Computed values

formula  symmetry  system  method  remark  result  observed
CeLi<sub>2</sub>P<sub>2</sub>  P-3m1  electron carriers  r2SCAN + SOC  The undoped crystal's own electrons and holes change the coefficient by 10 μV/K or more up to 10¹⁹ per cm³ at 600 K and up to 10²¹ at 900 K, and the second set's often at heavier doping and lower temperature too. Those values, of which some even have their sign reversed, hang on the gap, and on giving electrons and holes the same relaxation time. r2SCAN usually makes a gap too narrow. HSE06 gives these bands a gap of 1.36 eV; The electrons are so heavy that they may hop rather than move in bands, which the calculation assumes  (S²σ/τ)_max at room temperature 4.0 ×10¹⁰ W/(m K² s); (S²σ/τ)_max at T = 600 K 6.1 ×10¹⁰ W/(m K² s); (S²σ/τ)_max at T = 900 K 6.2 ×10¹⁰ W/(m K² s)  -
Ag<sub>2</sub>BaSiTe<sub>3</sub>S  Cm  -  HSE06 + SOC  -  thermopower S (undoped, best-conducting direction, 900 K) 7 uV/K; undoped Seebeck coefficient along the second-best conducting direction at 600 K -51 uV/K; undoped Seebeck coefficient along the second-best conducting direction at 900 K -46 uV/K; zero-doping Seebeck coefficient at 900 K in the third most conductive principal direction -74 uV/K  -
C<sub>16</sub>H<sub>6</sub>F<sub>4</sub>N<sub>2</sub>O<sub>2</sub>  P2<sub>1</sub>/c  under 2 GPa pressure  HSE06+D3(BJ)  doubtful  hole effective mass (harmonic mean over directions) 4.408 m_e  -
Ru<sub>3</sub>Nb<sub>2</sub>  I4/mmm  -  rMS-RPBEl  -  calculated E<sub>g</sub> 0.00 eV  Ru3Nb2 (phase not stated): band gap 0 eV (a metal, no gap)
Bi<sub>2</sub>Mg<sub>2</sub>Ba<sub>2</sub>O  P6<sub>3</sub>/mmc  -  PET-OMat-S (machine-learned potential)  -  Hill-averaged shear modulus G<sub>H</sub> 19.60 GPa; polycrystalline Young's modulus (Hill) 49.38 GPa; elastic tensor component C<sub>11</sub> 59.53 GPa; elastic tensor component C<sub>12</sub> 30.18 GPa; elastic tensor component C<sub>13</sub> 19.60 GPa; elastic tensor component C<sub>33</sub> 52.58 GPa  -
IrAgSrF<sub>6</sub>  P-31c  -  r2SCAN meta-GGA  -  electron band mass 0.61 m_e  -
C<sub>4</sub>H<sub>6</sub>N<sub>2</sub>O  Fdd2  -  r2SCAN+rVV10  -  EFG V<sub>zz</sub> (O) 13.2 ×10²¹ V/m²; (V<sub>xx</sub> − V<sub>yy</sub>)/V<sub>zz</sub> at the O site 0.54; unsigned quadrupole coupling constant (QCC) of O 8.20 MHz; highest-frequency O NQR line 2.34 MHz  -
VB/6H-SiC(0001) Schottky contact  -  -  r2SCAN meta-GGA  -  interfacial energy 3.25 J m-2  -
Al<sub>3</sub>GaBAs<sub>5</sub>  R3m  -  HSE06 hybrid DFT  -  formation energy -0.35 eV atom⁻¹  -
Li<sub>4</sub>O<sub>3</sub>H<sub>3</sub>Br  P2<sub>1</sub>/m  electron carriers  HSE06 + SOC  -  thermoelectric power at 900 K and a carrier density of 1e+18 cm⁻³ -561 uV/K; thermoelectric power at 900 K and a carrier density of 1e+19 cm⁻³ -364 uV/K; thermoelectric power at 900 K and a carrier density of 1e+20 cm⁻³ -178 uV/K  -
Ba6Au5P  Immm  -  r2SCAN meta-GGA  -  EFG V<sub>zz</sub> (P) -0.33 ×10²¹ V/m²; (V<sub>xx</sub> − V<sub>yy</sub>)/V<sub>zz</sub> at the P site 0.53  -
Sc6SiGeC2  Fm-3m  -  TPSS  -  formation energy -0.81 eV atom⁻¹  -